Ba2 Bi1 Ca1 O5 (Cmc21) / r²SCAN / unscreened Drude plasma energy: 1.62 eV / minimum unscreened ħω_p over polarizations: 0.37 eV / position of the lowest plasmon resonance: 1.17 eV / interband absorption onset energy: 1.15 eV / transparency window width above the plasmon energy: 0.00 eV / solar absorptance at zero transmittance: 83 %
Ca2YCu (P4mm) / r²SCAN / unscreened Drude plasma energy: 2.93 eV / minimum unscreened ħω_p over polarizations: 2.85 eV / position of the lowest plasmon resonance: 10.33 eV / Q_LSP (−ε′/ε″) at 633 nm: 0.91 / solar absorptance at zero transmittance: 39 % / luminous transmittance T_lum for a 10 nm thin film: 48 %
PtTeCl (P42/mmc) / r²SCAN+rVV10 / unscreened Drude plasma energy: 4.86 eV / minimum unscreened ħω_p over polarizations: 1.54 eV / position of the lowest plasmon resonance: 6.22 eV / solar absorptance at zero transmittance: 52 % / width of the hyperbolic frequency range: 2.00 eV
CaYAg3 (Cmcm) / r²SCAN / unscreened Drude plasma energy: 4.34 eV / minimum unscreened ħω_p over polarizations: 3.63 eV / position of the lowest plasmon resonance: 9.98 eV / Q_LSP (−ε′/ε″) at 633 nm: 1.3 / solar absorptance at zero transmittance: 28 % / luminous transmittance T_lum for a 10 nm thin film: 45 %
Ir2 Mg2 Si3 (C2/m) / r²SCAN / unscreened Drude plasma energy: 4.82 eV / minimum unscreened ħω_p over polarizations: 3.64 eV / position of the lowest plasmon resonance: 19.83 eV / Q_LSP (−ε′/ε″) at 633 nm: 0.04 / solar absorptance at zero transmittance: 48 % / luminous transmittance T_lum for a 10 nm thin film: 40 %
In6 Pd1 (P4/mmm) / r²SCAN / unscreened Drude plasma energy: 7.60 eV / minimum unscreened ħω_p over polarizations: 7.11 eV / position of the lowest plasmon resonance: 11.26 eV / Q_LSP (−ε′/ε″) at 633 nm: 2.0 / solar absorptance at zero transmittance: 14 % / luminous transmittance T_lum for a 10 nm thin film: 18 %
ThRuAsN (P4/nmm) / r²SCAN / unscreened Drude plasma energy: 2.62 eV / minimum unscreened ħω_p over polarizations: 0.61 eV / position of the lowest plasmon resonance: 15.11 eV / solar absorptance at zero transmittance: 59 % / luminous transmittance T_lum for a 10 nm thin film: 29 % / width of the hyperbolic frequency range: 0.26 eV
Ag1 Mg2 Zn6 (C2/m) / r²SCAN / unscreened Drude plasma energy: 6.34 eV / minimum unscreened ħω_p over polarizations: 5.74 eV / position of the lowest plasmon resonance: 11.40 eV / Q_LSP (−ε′/ε″) at 633 nm: 0.50 / solar absorptance at zero transmittance: 24 % / luminous transmittance T_lum for a 10 nm thin film: 12 %
Au9 La1 Sn2 (R-3m) / r²SCAN / unscreened Drude plasma energy: 3.70 eV / minimum unscreened ħω_p over polarizations: 3.51 eV / position of the lowest plasmon resonance: 11.30 eV / Q_LSP (−ε′/ε″) at 633 nm: 0.25 / solar absorptance at zero transmittance: 35 % / luminous transmittance T_lum for a 10 nm thin film: 24 %
La4Rh3Si (Pmm2) / r²SCAN / unscreened Drude plasma energy: 2.81 eV / minimum unscreened ħω_p over polarizations: 2.01 eV / position of the lowest plasmon resonance: 10.78 eV / Q_LSP (−ε′/ε″) at 633 nm: 0.00 / solar absorptance at zero transmittance: 42 % / luminous transmittance T_lum for a 10 nm thin film: 21 %
SrYPt10 (Pmmm) / r²SCAN / unscreened Drude plasma energy: 5.03 eV / minimum unscreened ħω_p over polarizations: 4.40 eV / position of the lowest plasmon resonance: 21.34 eV / Q_LSP (−ε′/ε″) at 633 nm: 0.50 / solar absorptance at zero transmittance: 32 % / luminous transmittance T_lum for a 10 nm thin film: 22 %
Al1 Cu1 Sr2 Zn6 (R-3m) / r²SCAN / unscreened Drude plasma energy: 3.54 eV / minimum unscreened ħω_p over polarizations: 3.34 eV / position of the lowest plasmon resonance: 11.17 eV / Q_LSP (−ε′/ε″) at 633 nm: 0.37 / solar absorptance at zero transmittance: 35 % / luminous transmittance T_lum for a 10 nm thin film: 21 %
B1 Hf2 Ni2 Rh4 (I4/mmm) / r²SCAN / unscreened Drude plasma energy: 3.14 eV / minimum unscreened ħω_p over polarizations: 2.67 eV / position of the lowest plasmon resonance: 22.46 eV / solar absorptance at zero transmittance: 46 % / luminous transmittance T_lum for a 10 nm thin film: 16 % / width of the hyperbolic frequency range: 0.00 eV
Ba1 Pt1 Si2 Sn1 (I4mm) / r²SCAN / unscreened Drude plasma energy: 4.78 eV / minimum unscreened ħω_p over polarizations: 3.71 eV / position of the lowest plasmon resonance: 13.07 eV / solar absorptance at zero transmittance: 44 % / luminous transmittance T_lum for a 10 nm thin film: 26 % / width of the hyperbolic frequency range: 0.00 eV
SrIn7 (Fm-3m) / r²SCAN / unscreened Drude plasma energy: 7.02 eV / position of the lowest plasmon resonance: 11.13 eV / Q_LSP (−ε′/ε″) at 633 nm: 2.2 / solar absorptance at zero transmittance: 14 % / luminous transmittance T_lum for a 10 nm thin film: 20 % / mean imaginary part of the interband dielectric function from 800 to 2500 nm: 69
Ba2 S3 Y1 (C2/m) / r²SCAN+rVV10 / unscreened Drude plasma energy: 3.36 eV / position of the lowest plasmon resonance: 1.67 eV / transparency window width above the plasmon energy: 1.85 eV / solar absorptance at zero transmittance: 61 % / luminous transmittance T_lum for a 10 nm thin film: 96 % / width of the hyperbolic frequency range: 0.00 eV